With r2SCAN, we obtain for In₄Sc₃Zn₂ (C2/m, No. 12) a real part of the dielectric function at 633 nm of 2.6 and an imaginary part of the dielectric function at 633 nm of 21.
With r2SCAN, we obtain for Cr₅Fe (Cmmm, No. 65) a real part of the dielectric function at 633 nm of 20 and an imaginary part of the dielectric function at 633 nm of 33.
Calculations on AsCaRu₂Si (I4mm, No. 107) with r2SCAN yield a real part of the dielectric function at 633 nm of 6.5 and an imaginary part of the dielectric function at 633 nm of 18.
Calculations on As₂PdRhSr (I4̄m2, No. 119) with r2SCAN yield a real part of the dielectric function at 633 nm of -3.0 and an imaginary part of the dielectric function at 633 nm of 11.